Computed values

Compound & Space group & Case & Functional & Result \\
\hline
Sr4CuTi3O12 & Im-3m & - & r2SCAN meta-GGA & asymmetry parameter of the electric field gradient at Ti 0.00; Ti quadrupolar coupling magnitude 14.7 MHz; highest ν$_{NQR}$(Ti) 3.15 MHz \\
monoclinic C$_7$H$_8$FNO$_2$S & P2$_1$/c, #14 & - & r2SCAN+rVV10 & hull distance 271 meV/atom; cohesive energy 4.69 eV atom⁻¹; theoretical density 1.60 g cm⁻³ \\
Ca3Au2Si4 & C2/m & - & r2SCAN meta-GGA & shortest Si–Si bond length 2.30 Å; Au–Si nearest-neighbor distance 2.41 Å; Ca–Si nearest-neighbor distance 3.18 Å; Ca–Au nearest-neighbor distance 3.21 Å \\
tetragonal ordered Cd$_{0.25}$Hg$_{0.25}$Zn$_{0.5}$S & P-42m, #111 & shear strain of +5.4% between the [110] and [001] directions & PET-OMAD-S (machine-learned potential) & minimum optical phonon frequency ω$_{min}$ at the Γ point (imaginary modes negative) 40.69 cm^-1 \\
monoclinic Cd(BF$_4$)$_2$ & C2/c, #15 & - & r2SCAN meta-GGA & average Bader charge of Cd 1.60 e; average Bader charge of B 2.52 e; average Bader charge of F -0.83 e \\
cubic Si$_4$C$_3$Ge & P-43m, #215 & (001) in-plane biaxial strain of +3% & DFT (PBEsol) & E$_{strain}$ 19.79 meV/atom; average in-plane stress (σ$_{xx}$ + σ$_{yy}$)/2 (tensile > 0) 8.198 GPa \\
hexagonal KCoCl$_3$ & P6$_3$/mmc, #194 & (10-10)-oriented surface, film thickness 5.9 Å & SCAN+rVV10 & surface ionization energy 5.78 eV \\
monoclinic Mn$_2$Se$_3$ & C2/m, #12 & - & r2SCAN meta-GGA & second-order elastic constant C$_{44}$ 24.0 GPa; second-order elastic constant C$_{55}$ 27.3 GPa; second-order elastic constant C$_{66}$ 31.7 GPa; second-order elastic constant C$_{15}$ -2.0 GPa; second-order elastic constant C$_{25}$ 6.8 GPa; second-order elastic constant C$_{35}$ 0.4 GPa \\
In$_{0.25}$Al$_{0.75}$As$_{0.5}$Sb$_{0.5}$/In$_{0.25}$Al$_{0.75}$As$_{0.6875}$Sb$_{0.3125}$ heterojunction, pseudomorphic on In$_{0.25}$Al$_{0.75}$As$_{0.6875}$Sb$_{0.3125}$(001) & - & - & HSE06 with spin–orbit coupling & conduction band offset of the second layer with respect to the first layer -0.111 eV; valence band offset of the first layer with respect to the second layer 0.160 eV; calculated E$_g$(first layer) 1.51 eV; calculated E$_g$(second layer) 1.56 eV \\
monoclinic Sn$_3$O$_4$ & P2$_1$/c, #14 & mobile holes (h⁺) & HSE06 with spin–orbit coupling & thermoelectric power (TEP) at 300 K with doping of 1e+18 per cubic centimetre 664 μV K⁻¹; thermoelectric power (TEP) at 300 K with doping of 1e+19 per cubic centimetre 466 μV K⁻¹; thermoelectric power (TEP) at 300 K with doping of 1e+20 per cubic centimetre 269 μV K⁻¹; thermoelectric power (TEP) at 300 K with doping of 1e+21 per cubic centimetre 90 μV K⁻¹ \\
Ba2Ga3Al & Fmmm & - & r2SCAN meta-GGA & wavelength at the reflectance minimum 610 nm; dip reflectance 23 % \\
tetragonal CsCuPS$_4$ & I4/mcm, #140 & - & r2SCAN+rVV10 & hull distance 38 meV/atom; cohesive energy 3.62 eV atom⁻¹; theoretical density 2.72 g cm⁻³ \\